{"compound": "melt-quenched amorphous Al0.79Zr0.21OxNy (N/(N+O) = 0.25)", "method": "r2SCAN+rVV10", "remark": "a learned potential made the glass", "vibrational entropy at 300 K [k_B per atom]": 1.68, "vibrational zero-point energy [meV atom⁻¹]": 86.5}
{"compound": "melt-quenched amorphous Ge8S83Te9", "method": "r2SCAN+rVV10", "remark": "a learned potential made the glass", "vibrational entropy at 300 K [k_B per atom]": 4.07, "vibrational zero-point energy [meV atom⁻¹]": 40.3}